| compound | space group | system | method | result |
|---|---|---|---|---|
| In2GaP2As | Immm | at 20 GPa | DFT-PBEsol | D(E) averaged from about 0.2 eV below to about 0.2 eV above E_F 0.421 states/eV per atom |
| Eu4Sb2O | I4/mmm | - | r²SCAN+rVV10 | net spin magnetisation including spin-orbit coupling 27.90 μB per formula unit |